Simulation summary

We ran PET-MAD-S 1.6 (machine-learned potential) on Ga2InB2P5 (space group R3m, No. 160) (at 1.5 GPa) and found that its volume is 17 Å³ per atom. When ordered Hf0.25Ti0.75Fe (space group P4/mmm, No. 123) is calculated with r²SCAN, the N(EF) with SOC is 0.18 per eV per atom and the atomisation energy per atom including spin-orbit effects is 4.97 eV/atom. We ran HSE06 with spin–orbit coupling on holes in HfMgN2 (space group Pnma, No. 62) and found that its peak relaxation-time-normalized power factor at room temperature is 4.7 ×10¹⁰ W/(m K² s), its peak relaxation-time-normalized power factor at 600 K is 13 ×10¹⁰ W/(m K² s) and its peak relaxation-time-normalized power factor at 900 K is 27 ×10¹⁰ W/(m K² s). When BaAl2Sb2 (space group R-3m) is calculated with r2SCAN+rVV10, the ρλ along the worst axis is 857 ×10⁻¹⁶ Ω m². When C substituting for O (next to 1 Sn) in Ruddlesden-Popper SnBa2O4 (1 in 20) is calculated with r2SCAN+rVV10 (remark: doubtful: it includes the strain energy of another functional's geometry), the substitution energy is 8.0 eV. When stannite CdCu2GeS4 is calculated with r²SCAN, the Fröhlich α for holes is 0.61 and the electron Fröhlich coupling constant is 0.25. When Cd6SSeTe4 (space group P3m1, No. 156) is calculated with SCAN, the formation energy per atom is -0.5 eV/atom. When InIrLa (space group Pnma, No. 62) is calculated with r²SCAN (remark: metallic, and in good metals electrons carry most of the heat), the Pugh's ratio B/G is 4.06, the longitudinal acoustic velocity is 3.58 km s⁻¹, the transverse acoustic velocity is 1.54 km s⁻¹, the average elastic wave velocity vm is 1.74 km s⁻¹, the T_Debye is 182 K and the minimal lattice thermal conductivity (k_min) is 0.46 W/m·K.